Simulation summary

With r²SCAN+rVV10, we obtain for Mn3IrTe8 in R-3m, no. 166 a magnitude of the Mn spin magnetic moment with spin-orbit coupling of 3.59 Bohr magnetons, a magnitude of the Te spin magnetic moment with spin-orbit coupling of 0.16 Bohr magnetons and a total ms (with SOC) of 9.00 μB per formula unit. With r²SCAN+U, we obtain for Sr3FeSn2O9 in P-3m1, no. 164 a magnitude of the Fe spin magnetic moment with spin-orbit coupling of 3.58 Bohr magnetons and a total ms (with SOC) of 4.00 μB per formula unit. Calculations on CoTi3Te6 in R-3 with r2SCAN yield a magnitude of the Ti spin magnetic moment with spin-orbit coupling of 0.39 Bohr magnetons and a total ms (with SOC) of 1.02 μB per formula unit. With r2SCAN, we obtain for HfPd5Al4 in P4/mmm, no. 123 a magnitude of the Hf spin magnetic moment with spin-orbit coupling of 0.23 Bohr magnetons. With r²SCAN+U, we obtain for ScUF6 in Fm-3m, no. 225 a magnitude of the U spin magnetic moment with spin-orbit coupling of 2.39 Bohr magnetons and a total ms (with SOC) of 2.91 μB per formula unit. With r²SCAN+U+rVV10, we obtain for Cs3MnI5 in I4/mcm a magnitude of the Mn spin magnetic moment with spin-orbit coupling of 4.49 Bohr magnetons and a total ms (with SOC) of 5.00 μB per formula unit. With r²SCAN+rVV10, we obtain for HgRuF5 in C2/c, no. 15 a magnitude of the Ru spin magnetic moment with spin-orbit coupling of 0.64 Bohr magnetons. With r2SCAN, we obtain for Zr4Co3Ir in Pmmm a magnitude of the Co spin magnetic moment with spin-orbit coupling of 1.59 Bohr magnetons, a magnitude of the Ir spin magnetic moment with spin-orbit coupling of 0.23 Bohr magnetons and a total ms (with SOC) of 3.81 μB per formula unit. Calculations on V2RhPt in Cmmm, no. 65 with r2SCAN yield a magnitude of the V spin magnetic moment with spin-orbit coupling of 0.82 Bohr magnetons. With r2SCAN, we obtain for ScWMn4 in F-43m, no. 216 a magnitude of the Mn spin magnetic moment with spin-orbit coupling of 3.05 Bohr magnetons. Calculations on KUWO6 in Imma with r²SCAN+U yield a magnitude of the U spin magnetic moment with spin-orbit coupling of 0.83 Bohr magnetons. Calculations on Ag3PbCl2F6 in C2/m, no. 12 with r2SCAN yield a magnitude of the Ag spin magnetic moment with spin-orbit coupling of 0.16 Bohr magnetons. With r²SCAN+rVV10, we obtain for EuI2 in P21/c a magnitude of the Eu spin magnetic moment with spin-orbit coupling of 6.92 Bohr magnetons and a total ms (with SOC) of 6.98 μB per formula unit. Calculations on Nb2Mn3Pt4 in C2/m, no. 12 with r2SCAN yield a magnitude of the Nb spin magnetic moment with spin-orbit coupling of 0.66 Bohr magnetons. Calculations on NiU3O10 in P-1 with r²SCAN+U yield a magnitude of the Ni spin magnetic moment with spin-orbit coupling of 1.69 Bohr magnetons. With r²SCAN+rVV10, we obtain for Sr2Bi2CuO6 in Cccm, no. 66 a magnitude of the Cu spin magnetic moment with spin-orbit coupling of 0.28 Bohr magnetons. With r²SCAN+rVV10, we obtain for SrEu2SbBr3 in P4/mmm a magnitude of the Eu spin magnetic moment with spin-orbit coupling of 6.86 Bohr magnetons and a total ms (with SOC) of 13.95 μB per formula unit. Calculations on TlEu(SO4)2 in P2/c, no. 13 with r2SCAN yield a magnitude of the Eu spin magnetic moment with spin-orbit coupling of 5.96 Bohr magnetons and a total ms (with SOC) of 5.98 μB per formula unit. Calculations on Cm4BCl5 in C2/m, no. 12 with r²SCAN+rVV10 yield a size of the spin moment μS per curium atom with spin-orbit interaction included of 6.50 Bohr magnetons and a magnitude of the B spin magnetic moment with spin-orbit coupling of 0.27 Bohr magnetons. With r2SCAN, we obtain for Ni3Ir in Pm-3m a magnitude of the Ni spin magnetic moment with spin-orbit coupling of 0.90 Bohr magnetons, a magnitude of the Ir spin magnetic moment with spin-orbit coupling of 0.67 Bohr magnetons and a total ms (with SOC) of 3.23 μB per formula unit. With r²SCAN+rVV10, we obtain for PbEuTe2 in P4/mmm, no. 123 a magnitude of the Eu spin magnetic moment with spin-orbit coupling of 6.84 Bohr magnetons. Calculations on LiTi2CoIr2Al2 in P-4m2, no. 115 with r2SCAN yield a magnitude of the Co spin magnetic moment with spin-orbit coupling of 1.44 Bohr magnetons. With r²SCAN+rVV10, we obtain for PuBr3 in C2/m, no. 12 a magnitude of the Pu spin magnetic moment with spin-orbit coupling of 4.64 Bohr magnetons and a total ms (with SOC) of 4.85 μB per formula unit. Calculations on CrU2Se6 in P21/c with r2SCAN yield a magnitude of the Cr spin magnetic moment with spin-orbit coupling of 2.77 Bohr magnetons, a magnitude of the U spin magnetic moment with spin-orbit coupling of 1.69 Bohr magnetons and a total ms (with SOC) of 5.89 μB per formula unit. With r2SCAN, we obtain for TiNb5Sn2 in P-4m2, no. 115 a magnitude of the Ti spin magnetic moment with spin-orbit coupling of 0.39 Bohr magnetons. With r2SCAN, we obtain for KTl2Cu2F7 in I4/mmm, no. 139 a magnitude of the Cu spin magnetic moment with spin-orbit coupling of 0.74 Bohr magnetons. Calculations on MnAm2O2Se2 in P-4m2, no. 115 with r2SCAN yield a magnitude of the Mn spin magnetic moment with spin-orbit coupling of 4.17 Bohr magnetons and a magnitude of the Am spin magnetic moment with spin-orbit coupling of 5.20 Bohr magnetons. Calculations on EuOsRhB2 in F222 with r2SCAN yield a magnitude of the Eu spin magnetic moment with spin-orbit coupling of 6.59 Bohr magnetons and a total ms (with SOC) of 6.65 μB per formula unit. With r²SCAN+U, we obtain for NaMnPuCl6 in P-31c, no. 163 a magnitude of the Mn spin magnetic moment with spin-orbit coupling of 4.50 Bohr magnetons and a magnitude of the Pu spin magnetic moment with spin-orbit coupling of 4.56 Bohr magnetons. Calculations on NpI3Cl in Cmcm with r²SCAN+rVV10 yield a magnitude of the Np spin magnetic moment with spin-orbit coupling of 2.76 Bohr magnetons. Calculations on Ag2PdAuBr6 in P1, no. 1 with r²SCAN+rVV10 yield a magnitude of the Au spin magnetic moment with spin-orbit coupling of 0.32 Bohr magnetons. With r2SCAN, we obtain for Na3US4 in Cmmm, no. 65 a magnitude of the U spin magnetic moment with spin-orbit coupling of 1.07 Bohr magnetons.